formula; symmetry; functional; average DOS within approximately ±0.4 eV of the Fermi level [states/eV per atom]
trigonal AlGa5N4P2; P3m1; SCAN; 0.048